Computed values

crystal & symmetry & functional & remark & result \\
\hline
ScNiF6 & R-3 & DFT (PBEsol) & doubtful & unit cell volume (hexagonal axes) 304.4 Å³; number of atoms in the cell 24 \\
PdCo2Si6 & P-3m1 & DFT (r2SCAN) & - & unit cell volume (Z = 1) 121.7 Å³ \\
SrZn$_2$As$_2$ & P-3m1 & DFT (PBE) & - & unit cell volume 115.6 Å³; number of formula units Z 1 \\
CaInF$_6$ & Fm-3m & DFT (r2SCAN) & - & unit cell volume 641.5 Å³; number of atoms in the cell 32; volume per atom 20.05 Å³ \\
hexagonal BN & - & DFT (LDA) & - & unit cell volume 35.04 Å³; number of atoms in the cell 4; volume per atom 8.760 Å³ \\
Cu$_2$MgSiTeSe$_3$ & Pmn2$_1$ & r2SCAN+rVV10 & - & unit cell volume 368.5 Å³; number of atoms in the cell 16 \\
SrAg$_5$In & I-4m2 & DFT (r2SCAN) & - & unit cell volume 293.7 Å³; number of formula units Z 2 \\
NiMnS$_4$ & Imma & DFT (r2SCAN) & - & unit cell volume (Z = 4) 428.9 Å³; volume per atom 17.87 Å³ \\
Nb$_3$VO$_{10}$ & Pm & DFT (PBEsol) & - & unit cell volume 187.6 Å³; number of formula units Z 1; volume per atom 13.40 Å³ \\
Cu$_6$Zn$_3$As$_4$S$_{12}$ & P1 & DFT (r2SCAN) & - & unit cell volume (25 atoms) 478.2 Å³ \\
ZnMnMo$_3$O$_8$ & P6$_3$mc & r2SCAN+U & - & unit cell volume (Z = 2) 293.0 Å³ \\
FeTa2TeS5 & Cm & rVV10 & - & unit cell volume (Z = 2) 378.7 Å³ \\
ZrFe$_3$Co$_2$ & Imm2 & r2SCAN+rVV10 & - & unit cell volume 157.1 Å³; number of formula units Z 2; volume per atom 13.09 Å³ \\
GeSi5N8 & I-4 & DFT (LDA) & - & unit cell volume 273.5 Å³; number of formula units Z 2; volume per atom 9.767 Å³ \\
Cd$_3$ZnS$_3$Te & Cm & hybrid DFT (HSE06) & - & unit cell volume 420.5 Å³; number of atoms in the cell 16 \\
ZrFe$_2$SiB & Cmcm & DFT (r2SCAN) & - & unit cell volume (20 atoms) 257.6 Å³ \\
LaAgSeSO$_8$ & P3m1 & SevenNet-0 (machine-learned potential) & - & unit cell volume (12 atoms) 197.2 Å³ \\
C$_9$H$_{14}$CuF$_3$O$_3$S & P-1 & r2SCAN+rVV10 & - & unit cell volume (62 atoms) 579.1 Å³ \\
NiAg$_2$Cu$_3$Sn$_6$ & P3m1 & DFT (r2SCAN) & - & unit cell volume 237.0 Å³; number of formula units Z 1 \\
ZrAl2Si & Cmcm & hybrid DFT (HSE06) & - & unit cell volume (16 atoms) 266.4 Å³ \\
CuPt-ordered InGaP$_2$ & R3m & GFN1-xTB (tight binding) & - & unit cell volume (hexagonal axes) 289.3 Å³; number of atoms in the cell 12 \\
beta-Ba$_2$TiO$_4$ & - & DFT (PBEsol) & - & unit cell volume 484.7 Å³; number of atoms in the cell 28 \\
Co$_2$NiGe & F-43m & DFT (r2SCAN) & - & unit cell volume (Z = 4) 185.1 Å³; volume per atom 11.57 Å³ \\
CoAl & Pmmn & EAM (force field) & doubtful: it relaxed to a cell whose proportions differ from the given one's by over 8% & unit cell volume (Z = 2) 55.15 Å³ \\